Calculated properties

r²SCAN+rVV10 run on Rb3U3SnSe8 (R-3m) finished: ħω_p = 1.18 eV, square root of the mean-square Fermi velocity = 2.39 ×10⁵ m/s, product of electrical resistivity ρ and carrier mean free path λ = 87.8 ×10⁻¹⁶ Ω m², minimum plasma frequency = 0.03 eV, largest principal value of ω_p = 1.45 eV, ρλ product along the best axis = 58.6 ×10⁻¹⁶ Ω m²
r²SCAN run on Ni7Pt2Rh (No. 2) finished: ħω_p = 4.77 eV, square root of the mean-square Fermi velocity = 3.40 ×10⁵ m/s, product of electrical resistivity ρ and carrier mean free path λ = 9.08 ×10⁻¹⁶ Ω m², minimum plasma frequency = 4.25 eV, largest principal value of ω_p = 5.40 eV, ρλ product along the best axis = 7.85 ×10⁻¹⁶ Ω m²
r²SCAN run on Ge2Ni6Si (No. 189) finished: ħω_p = 3.52 eV, square root of the mean-square Fermi velocity = 4.62 ×10⁵ m/s, product of electrical resistivity ρ and carrier mean free path λ = 18.7 ×10⁻¹⁶ Ω m², minimum plasma frequency = 3.27 eV, largest principal value of ω_p = 3.97 eV, ρλ product along the best axis = 14.2 ×10⁻¹⁶ Ω m²
r²SCAN run on CoN4Nb2Sr (No. 63) finished: ħω_p = 1.20 eV, square root of the mean-square Fermi velocity = 2.43 ×10⁵ m/s, product of electrical resistivity ρ and carrier mean free path λ = 91.5 ×10⁻¹⁶ Ω m², minimum plasma frequency = 0.57 eV, largest principal value of ω_p = 1.87 eV, ρλ product along the best axis = 39.8 ×10⁻¹⁶ Ω m²
r²SCAN run on Al2Pd2Rh (No. 65) finished: ħω_p = 5.35 eV, square root of the mean-square Fermi velocity = 9.70 ×10⁵ m/s, product of electrical resistivity ρ and carrier mean free path λ = 17.6 ×10⁻¹⁶ Ω m², minimum plasma frequency = 4.86 eV, largest principal value of ω_p = 5.73 eV, ρλ product along the best axis = 14.8 ×10⁻¹⁶ Ω m²
r²SCAN+rVV10 run on Bi4Pd3Sr2 (No. 139) finished: ħω_p = 3.62 eV, square root of the mean-square Fermi velocity = 5.79 ×10⁵ m/s, product of electrical resistivity ρ and carrier mean free path λ = 23.6 ×10⁻¹⁶ Ω m², minimum plasma frequency = 1.03 eV, largest principal value of ω_p = 4.37 eV, ρλ product along the best axis = 16.3 ×10⁻¹⁶ Ω m²
r²SCAN run on LiNb2O4 (No. 58) finished: ħω_p = 2.61 eV, square root of the mean-square Fermi velocity = 2.46 ×10⁵ m/s, product of electrical resistivity ρ and carrier mean free path λ = 20.6 ×10⁻¹⁶ Ω m², minimum plasma frequency = 0.76 eV, largest principal value of ω_p = 3.23 eV, ρλ product along the best axis = 14.2 ×10⁻¹⁶ Ω m²
r²SCAN run on In3Mg2Pt4 (No. 64) finished: ħω_p = 4.48 eV, square root of the mean-square Fermi velocity = 6.65 ×10⁵ m/s, product of electrical resistivity ρ and carrier mean free path λ = 17.0 ×10⁻¹⁶ Ω m², minimum plasma frequency = 3.53 eV, largest principal value of ω_p = 5.20 eV, ρλ product along the best axis = 13.1 ×10⁻¹⁶ Ω m²
r²SCAN run on Au2ZnIn2 (Pmmn) finished: ħω_p = 6.94 eV, square root of the mean-square Fermi velocity = 11.8 ×10⁵ m/s, product of electrical resistivity ρ and carrier mean free path λ = 12.6 ×10⁻¹⁶ Ω m², minimum plasma frequency = 5.87 eV, largest principal value of ω_p = 7.44 eV, ρλ product along the best axis = 11.1 ×10⁻¹⁶ Ω m²
r²SCAN run on In3Ir2La3 (No. 189) finished: ħω_p = 3.56 eV, square root of the mean-square Fermi velocity = 4.18 ×10⁵ m/s, product of electrical resistivity ρ and carrier mean free path λ = 17.7 ×10⁻¹⁶ Ω m², minimum plasma frequency = 2.99 eV, largest principal value of ω_p = 4.48 eV, ρλ product along the best axis = 10.6 ×10⁻¹⁶ Ω m²
r²SCAN run on AuTa2Ti (No. 99) finished: ħω_p = 4.71 eV, square root of the mean-square Fermi velocity = 4.04 ×10⁵ m/s, product of electrical resistivity ρ and carrier mean free path λ = 9.50 ×10⁻¹⁶ Ω m², minimum plasma frequency = 3.99 eV, largest principal value of ω_p = 5.04 eV, ρλ product along the best axis = 8.48 ×10⁻¹⁶ Ω m²
r²SCAN run on Ga4LaY3 (No. 123) finished: ħω_p = 4.03 eV, square root of the mean-square Fermi velocity = 5.85 ×10⁵ m/s, product of electrical resistivity ρ and carrier mean free path λ = 19.5 ×10⁻¹⁶ Ω m², minimum plasma frequency = 3.73 eV, largest principal value of ω_p = 4.18 eV, ρλ product along the best axis = 18.8 ×10⁻¹⁶ Ω m²
r²SCAN run on CrMo2V2 (No. 63) finished: ħω_p = 5.53 eV, square root of the mean-square Fermi velocity = 5.56 ×10⁵ m/s, product of electrical resistivity ρ and carrier mean free path λ = 9.51 ×10⁻¹⁶ Ω m², minimum plasma frequency = 4.18 eV, largest principal value of ω_p = 6.37 eV, ρλ product along the best axis = 7.46 ×10⁻¹⁶ Ω m²
r²SCAN run on Ni2SnZn (No. 225) finished: ħω_p = 7.10 eV, square root of the mean-square Fermi velocity = 7.86 ×10⁵ m/s, product of electrical resistivity ρ and carrier mean free path λ = 7.73 ×10⁻¹⁶ Ω m²
r²SCAN run on Ag6AlGa (No. 148) finished: ħω_p = 6.04 eV, square root of the mean-square Fermi velocity = 9.83 ×10⁵ m/s, product of electrical resistivity ρ and carrier mean free path λ = 13.9 ×10⁻¹⁶ Ω m², minimum plasma frequency = 5.84 eV, largest principal value of ω_p = 6.14 eV, ρλ product along the best axis = 13.5 ×10⁻¹⁶ Ω m²
r²SCAN+rVV10 run on PaHf2Se6 (C2/m) finished: ħω_p = 1.17 eV, square root of the mean-square Fermi velocity = 2.10 ×10⁵ m/s, product of electrical resistivity ρ and carrier mean free path λ = 82.7 ×10⁻¹⁶ Ω m², minimum plasma frequency = 0.78 eV, largest principal value of ω_p = 1.56 eV, ρλ product along the best axis = 54.1 ×10⁻¹⁶ Ω m²
r²SCAN+rVV10 run on PtSb2Sr (No. 63) finished: ħω_p = 4.29 eV, square root of the mean-square Fermi velocity = 7.97 ×10⁵ m/s, product of electrical resistivity ρ and carrier mean free path λ = 22.6 ×10⁻¹⁶ Ω m², minimum plasma frequency = 2.54 eV, largest principal value of ω_p = 5.49 eV, ρλ product along the best axis = 15.2 ×10⁻¹⁶ Ω m²
r²SCAN run on Hf6SnSb2 (P-62m) finished: ħω_p = 1.59 eV, square root of the mean-square Fermi velocity = 2.74 ×10⁵ m/s, product of electrical resistivity ρ and carrier mean free path λ = 58.9 ×10⁻¹⁶ Ω m², minimum plasma frequency = 1.57 eV, largest principal value of ω_p = 1.65 eV, ρλ product along the best axis = 57.7 ×10⁻¹⁶ Ω m²
r²SCAN run on Ge4La5 (No. 62) finished: ħω_p = 0.78 eV, square root of the mean-square Fermi velocity = 1.57 ×10⁵ m/s, product of electrical resistivity ρ and carrier mean free path λ = 148 ×10⁻¹⁶ Ω m², minimum plasma frequency = 0.58 eV, largest principal value of ω_p = 0.87 eV, ρλ product along the best axis = 127 ×10⁻¹⁶ Ω m²
r²SCAN run on P2Ru4Y (No. 136) finished: ħω_p = 2.76 eV, square root of the mean-square Fermi velocity = 2.40 ×10⁵ m/s, product of electrical resistivity ρ and carrier mean free path λ = 17.2 ×10⁻¹⁶ Ω m², minimum plasma frequency = 2.67 eV, largest principal value of ω_p = 2.94 eV, ρλ product along the best axis = 15.6 ×10⁻¹⁶ Ω m²
r²SCAN run on Au2PrSi2 (No. 139) finished: ħω_p = 5.15 eV, square root of the mean-square Fermi velocity = 9.06 ×10⁵ m/s, product of electrical resistivity ρ and carrier mean free path λ = 17.1 ×10⁻¹⁶ Ω m², minimum plasma frequency = 5.09 eV, largest principal value of ω_p = 5.19 eV, ρλ product along the best axis = 16.2 ×10⁻¹⁶ Ω m²
r²SCAN run on Ni2Rh7 (No. 162) finished: ħω_p = 4.38 eV, square root of the mean-square Fermi velocity = 2.81 ×10⁵ m/s, product of electrical resistivity ρ and carrier mean free path λ = 8.10 ×10⁻¹⁶ Ω m², minimum plasma frequency = 3.34 eV, largest principal value of ω_p = 4.82 eV, ρλ product along the best axis = 7.05 ×10⁻¹⁶ Ω m²
r²SCAN run on Co5Pt6Cu (Cmmm) finished: ħω_p = 5.78 eV, square root of the mean-square Fermi velocity = 5.10 ×10⁵ m/s, product of electrical resistivity ρ and carrier mean free path λ = 10.4 ×10⁻¹⁶ Ω m², minimum plasma frequency = 5.18 eV, largest principal value of ω_p = 6.14 eV, ρλ product along the best axis = 8.77 ×10⁻¹⁶ Ω m²
r²SCAN run on Ba4PtZn3 (Pmm2) finished: ħω_p = 2.67 eV, square root of the mean-square Fermi velocity = 3.25 ×10⁵ m/s, product of electrical resistivity ρ and carrier mean free path λ = 24.6 ×10⁻¹⁶ Ω m², minimum plasma frequency = 1.46 eV, largest principal value of ω_p = 3.25 eV, ρλ product along the best axis = 17.7 ×10⁻¹⁶ Ω m²
r²SCAN+U run on F8Pu2U (No. 12) finished: ħω_p = 0.36 eV, square root of the mean-square Fermi velocity = 0.28 ×10⁵ m/s, product of electrical resistivity ρ and carrier mean free path λ = 111 ×10⁻¹⁶ Ω m², minimum plasma frequency = 0.21 eV, largest principal value of ω_p = 0.50 eV, ρλ product along the best axis = 59.7 ×10⁻¹⁶ Ω m²
r²SCAN run on As2NiZr3 (No. 62) finished: ħω_p = 2.60 eV, square root of the mean-square Fermi velocity = 3.06 ×10⁵ m/s, product of electrical resistivity ρ and carrier mean free path λ = 23.7 ×10⁻¹⁶ Ω m², minimum plasma frequency = 1.61 eV, largest principal value of ω_p = 3.43 eV, ρλ product along the best axis = 13.4 ×10⁻¹⁶ Ω m²
r²SCAN run on La2Pd4SnSi3 (P-4m2) finished: ħω_p = 4.72 eV, square root of the mean-square Fermi velocity = 5.40 ×10⁵ m/s, product of electrical resistivity ρ and carrier mean free path λ = 12.8 ×10⁻¹⁶ Ω m², minimum plasma frequency = 3.34 eV, largest principal value of ω_p = 5.28 eV, ρλ product along the best axis = 10.4 ×10⁻¹⁶ Ω m²
r²SCAN run on Ca5Rh2 (No. 15) finished: ħω_p = 2.49 eV, square root of the mean-square Fermi velocity = 3.66 ×10⁵ m/s, product of electrical resistivity ρ and carrier mean free path λ = 30.7 ×10⁻¹⁶ Ω m², minimum plasma frequency = 2.14 eV, largest principal value of ω_p = 2.91 eV, ρλ product along the best axis = 23.3 ×10⁻¹⁶ Ω m²
r²SCAN run on Y2CTe (R-3m) finished: ħω_p = 1.47 eV, square root of the mean-square Fermi velocity = 4.80 ×10⁵ m/s, product of electrical resistivity ρ and carrier mean free path λ = 112 ×10⁻¹⁶ Ω m², minimum plasma frequency = 1.18 eV, largest principal value of ω_p = 1.60 eV, ρλ product along the best axis = 97.7 ×10⁻¹⁶ Ω m²
r²SCAN run on CaCu2 (No. 191) finished: ħω_p = 6.11 eV, square root of the mean-square Fermi velocity = 8.54 ×10⁵ m/s, product of electrical resistivity ρ and carrier mean free path λ = 11.6 ×10⁻¹⁶ Ω m², minimum plasma frequency = 5.00 eV, largest principal value of ω_p = 6.59 eV, ρλ product along the best axis = 10.1 ×10⁻¹⁶ Ω m²
r²SCAN run on Cu3Pd2Y2 (No. 12) finished: ħω_p = 4.35 eV, square root of the mean-square Fermi velocity = 5.06 ×10⁵ m/s, product of electrical resistivity ρ and carrier mean free path λ = 14.3 ×10⁻¹⁶ Ω m², minimum plasma frequency = 3.16 eV, largest principal value of ω_p = 4.95 eV, ρλ product along the best axis = 11.3 ×10⁻¹⁶ Ω m²
r²SCAN run on CuGe3Pt4Y2 (No. 115) finished: ħω_p = 4.28 eV, square root of the mean-square Fermi velocity = 5.19 ×10⁵ m/s, product of electrical resistivity ρ and carrier mean free path λ = 14.8 ×10⁻¹⁶ Ω m², minimum plasma frequency = 3.18 eV, largest principal value of ω_p = 4.74 eV, ρλ product along the best axis = 11.7 ×10⁻¹⁶ Ω m²